Formula; Symmetry; System; Theory; Remark; Result
AlScN2; R-3m, #166; pressurized to 7.5 GPa; r²SCAN; -; "lowest zone-center optical phonon frequency (negative if imaginary) 239.9 cm⁻¹; directionally averaged lattice thermal conductivity κ_L at 300 K 36.28 W/(m K); phonon thermal conductivity perpendicular to the c-axis at 300 K 36.01 W/(m K); κ_L,c(300 K) 36.82 W/(m K); isotopically pure lattice thermal conductivity κ_pure at 300 K, averaged over x, y and z 36.29 W/(m K)"
Lu6WO12; R-3; O vacancy, site 18f at 0.03 0.22 0.4; r2SCAN with HSE06 band edges; further charges may be stable; "E_ZPL (hole capture, initial charge +1) 3.23 eV; Franck–Condon shift for hole capture at charge +1 0.99 eV; ⟨ħω⟩ (h⁺ capture, initial q = +1) 73 meV; lower bound on the Huang–Rhys factor S for hole capture in charge state +1 13.6; classical NMP hole-capture barrier (initial charge state +1) 1.27 eV; peak emission energy E_em for hole capture at charge +1 (if radiative) 2.24 eV"
Ga4Au4Mg3; Immm, #71; -; r²SCAN; -; "average Mg Bader charge 1.60 e; average Au Bader charge -1.58 e; average Ga Bader charge 0.38 e"
Zr2AgBaF11; I41/a, #88; -; r²SCAN; -; "E above hull 0.0 meV/atom; cohesive energy per atom 5.48 eV per atom; calculated density 5.16 g/cm³"
monoclinic calcium gallate; -; Li incorporated on the Ca sublattice (Li_{Ca}), Wyckoff site 4e at 0.46, 0.24, 0.15, growth conditions giving the lowest defect formation energy; r2SCAN with HSE06 band edges; -; "formation energy at the VBM for charge state +3 1.26 eV; formation energy at the VBM for charge state +2 1.43 eV; formation energy at the VBM for charge state 0 2.80 eV; formation energy at the VBM for charge state -1 4.05 eV"
Os3Sr2B5; C2, #5; -; r²SCAN; -; "CIELAB lightness 68; color coordinate a* -1; b* (CIELAB color) 0.00; C*_ab 1"
Y3CSb; P4/mbm, #127; -; r²SCAN; -; "reflectance at 450 nm 31 %; reflectance at 550 nm 33 %; reflectance at 633 nm 38 %; reflectance at 650 nm 40 %"
SnAuPd4; C2/m, #12; uniaxial strain ε = -1.5% along [001]; GGA-PBEsol; -; lowest zone-center optical phonon frequency (negative if imaginary) 96.34 cm⁻¹
NaAlP2Se6; C2; sheet, 1 layer; MACE-MPA-0+D3(BJ) (machine-learned potential); -; energy of cleavage 0.28 J m-2
GaCdCuS3 (51-2); Cm, #8; -; r²SCAN; -; surface formation energy 0.50 J m-2
L10 PtZn; P4/mmm; -; PBEsol + spin-orbit coupling; -; "temperature coefficient of resistivity at 300 K 0.35 % per K; resistivity ρ at T = 77 K 0.68 μΩ·cm; ρ_wire (8 nm, 300 K, best of three axes) 13 μΩ·cm; current-weighted average electron MFP ⟨ℓ⟩ at 300 K 33 nm; τ_Drude (300 K) 27 fs; Wiedemann–Franz electronic thermal conductivity at 300 K 210 W/(m K)"
NbTi3Zr2N6; Pmm2, #25; -; LDA; -; electronic density of states near the Fermi level (within about 0.4 eV) 0.420 states/eV per atom